Within r2SCAN, MnHf₂Si₂ in C2/m, no. 12 is found to have a compression modulus of 140 GPa. GaGeBr in Cmcm, no. 63 was studied in r²SCAN+rVV10, where its compression modulus equals 27 GPa. Within r2SCAN, Al₈Ba₂S₁₃ in Pm, no. 6 is found to have a compression modulus of 35 GPa. Within SevenNet-0 (machine-learned potential), Ga₄PdCo₂Ir in C2, no. 5 is found to have a compression modulus of 152 GPa.